r²SCAN run on CoNi3Cu (space group R3m) finished: ⟨q_Bader⟩(Co) = 0.13 e, ⟨q_Bader⟩(Ni) = -0.05 e, ⟨q_Bader⟩(Cu) = 0.02 e